Calculations on the WSi(001) surface (P4/nmm) (slab: large) with BEEF-vdW, on RPBE's structures yield an adsorption energy of C by BEEF-vdW of 1.47 eV, an adsorption energy of O by BEEF-vdW of -0.35 eV and an adsorption energy of C less that of O by BEEF-vdW of 1.82 eV.